Computed values

[r2SCAN+D3(BJ)] ordered Hf0.5Ti0.5SeTe in Pm, monoclinic: shortest distance from Te to its first shell of neighbours = 2.794 Å, longest distance from Te to its first shell of neighbours = 2.876 Å